When MnTeO3 (manganese(II) tellurite) (space group #148) is calculated with r2SCAN+U, the unit cell volume (hexagonal axes) is 488.1 Å³ and the number of atoms in the cell is 30.

When TiFePd2 (space group #139) is calculated with SevenNet-l3i5 (machine-learned potential), the cell volume (Z = 2) is 114.8 Å³ and the volume per atom is 14.35 Å³.

We ran r2SCAN on GeSiO4 (space group #152) and found that its volume of the unit cell is 234.5 Å³, its number of formula units Z is 3 and its volume per atom is 13.03 Å³.

We ran PET-MAD-S 1.6 (machine-learned potential) on MgGa2HfN4 (space group #10) and found that its unit cell volume is 81.53 Å³ and its number of formula units Z is 1.

When Pt3Ni4 (space group R3) is calculated with r2SCAN+rVV10, the volume of the unit cell (hexagonal axes) is 266.8 Å³ and the number of formula units Z is 3.

When HfGeAs (space group #129) is calculated with r2SCAN, the unit cell volume (6 atoms) is 110.7 Å³.

We ran LDA on Ga2TeSe (space group #186) and found that its conventional cell volume (8 atoms) is 209.4 Å³.

We ran r2SCAN on CoAlO3 (space group #161) and found that its unit-cell volume (hexagonal axes, 30 atoms) is 254.4 Å³.

When Mn3SBr2Cl3 (space group #1) is calculated with r2SCAN+rVV10, the volume of the unit cell (Z = 1) is 208.2 Å³.

We ran r2SCAN+rVV10 on Mn2Fe3AlS8 (space group #166) and found that its unit cell volume (hexagonal axes) is 761.8 Å³ and its number of atoms in the cell is 42.

When Sn6Se11S (space group Cm) is calculated with MACE-MPA-0+D3(BJ) (machine-learned potential), the volume of the unit cell (36 atoms) is 919.6 Å³.

When LuTeH (space group #187) is calculated with PBEsol, the cell volume V (3 atoms) is 52.79 Å³ and the volume per atom is 17.60 Å³.